According to HSE06+D3, NbS2Cl2 (space group C2/m) has a unit cell volume (20 atoms) of 412.0 Å³.
According to hybrid DFT (HSE06), rock-salt YN (space group Fm-3m) has a unit cell volume of 116.4 Å³, a number of atoms in the cell of 8 and a volume per atom of 14.55 Å³.
According to DFT-PBEsol, AlIn3AsSb3 (space group R3m) has a unit cell volume (hexagonal axes, 24 atoms) of 755.2 Å³.
According to DFT-PBEsol, NaO (space group P-6m2) has a unit cell volume of 50.59 Å³ and a number of atoms in the cell of 4.
According to CHGNet 0.3.0 (machine-learned potential), α-NbPd3 has a unit cell volume of 125.8 Å³ and a number of atoms in the cell of 8.
According to hybrid DFT (HSE06), TaNi (space group Cmcm) has a unit cell volume (Z = 4) of 113.9 Å³.
At the r2SCAN+SOC level, SrZrAu2Zn2 (space group P-3m1) shows a unit cell volume of 128.5 Å³, a number of atoms in the cell of 6 and a volume per atom of 21.42 Å³.
According to PET-OMat-S (machine-learned potential), TiAu3 (space group Pmmn) has a unit cell volume of 137.7 Å³ and a number of atoms in the cell of 8.
At the r2SCAN+rVV10 level, Ca3CeTh2P6 (space group C2/m) shows a unit cell volume (24 atoms) of 603.4 Å³.
According to PET-OMat-S (machine-learned potential), KMgCuSe2 (space group P2/c) has a unit cell volume (10 atoms) of 271.1 Å³.
According to r2SCAN+rVV10, La4Sn2ICl3 (space group P3m1) has a unit cell volume of 330.2 Å³ and a number of formula units Z of 1.
According to DFT-PBE, Pb3PtS8 (space group R-3m) has a unit cell volume (hexagonal axes) of 945.6 Å³ and a number of formula units Z of 3.
At the DFT (r2SCAN) level, Ti2TaAu3C2 (space group R-3m) shows a unit cell volume (hexagonal axes, 24 atoms) of 342.2 Å³ and a volume per atom of 14.26 Å³.
At the r2SCAN+U level, Mn3Fe5O12 (space group P1) shows a unit cell volume (40 atoms) of 420.0 Å³.
According to DFT (r2SCAN), MoSi (space group Cmcm) has a unit cell volume (Z = 4) of 112.2 Å³.
At the PET-OMat-S (machine-learned potential) level, TaMoO4 (space group P-421m) (remark: doubtful: it relaxed to a cell whose proportions differ from the given one's by over 8%) shows a unit cell volume of 149.1 Å³, a number of atoms in the cell of 12 and a volume per atom of 12.43 Å³.
According to r2SCAN+rVV10, In2Te5(I) has a unit cell volume (28 atoms) of 982.0 Å³.
At the MACE-MPA-0 (machine-learned potential) level, LuNi3Si2 (space group P6/mmm) shows a unit cell volume (Z = 1) of 82.42 Å³.
According to DFT (r2SCAN), wurtzite MgS (space group P63mc) has a unit cell volume of 90.76 Å³ and a number of atoms in the cell of 4.
At the DFT-PBE level, CdSb (space group Pbca) shows a unit cell volume of 483.7 Å³, a number of formula units Z of 8 and a volume per atom of 30.23 Å³.
According to MACE-MPA-0 (machine-learned potential), HfZr2TiN2 (space group Amm2) has a unit cell volume (12 atoms) of 181.6 Å³.
At the r2SCAN+U level, WMoO6 (space group P21/c) shows a unit cell volume of 428.5 Å³, a number of formula units Z of 4 and a volume per atom of 13.39 Å³.
According to DFT (LDA), GeCSi6 (space group Pm) has a unit cell volume of 136.4 Å³ and a number of formula units Z of 1.
According to DFT-PBE, Y8Th3Co6Cd2 (space group Cm) has a unit cell volume of 912.8 Å³ and a number of atoms in the cell of 38.
At the r2SCAN+rVV10 level, SbSCl9 (space group C2/m) shows a unit cell volume (44 atoms) of 1251 Å³.
According to DFT (r2SCAN), hollandite TiO2 (space group I4/m) has a unit cell volume of 307.7 Å³, a number of atoms in the cell of 24 and a volume per atom of 12.82 Å³.
At the DFT (LDA) level, CsRbPbCl6 (space group F-43m) shows a unit cell volume (Z = 4) of 992.7 Å³.
According to DFT-PBEsol, MnBe3 (space group Pm-3m) has a unit cell volume (Z = 1) of 33.48 Å³ and a volume per atom of 8.370 Å³.
According to DFT (r2SCAN), Na2Al2Po3Te (space group Fmm2) has a unit cell volume of 1001 Å³, a number of atoms in the cell of 32 and a volume per atom of 31.28 Å³.
At the DFT-PBEsol level, Ga2Al2TeSe5 (space group P1) shows a unit cell volume of 259.1 Å³ and a number of formula units Z of 1.
According to DFT (r2SCAN), Ca2RuO4 (space group P21/c) has a unit cell volume of 175.7 Å³, a number of formula units Z of 2 and a volume per atom of 12.55 Å³.
According to DFT-PBE, PtNi2 (space group I4/mmm) has a unit cell volume (Z = 2) of 75.76 Å³ and a volume per atom of 12.63 Å³.